{"formula": "NaMg2GaTe4", "sg": "No. 62", "xc": "r2SCAN+rVV10", "unit-cell volume (32 atoms) [Å³]": 1070}
{"formula": "Na4SrBi2", "sg": "R-3m", "xc": "r2SCAN+rVV10", "unit-cell volume (hexagonal axes, Z = 3) [Å³]": 650.2, "volume per atom [Å³]": 30.96}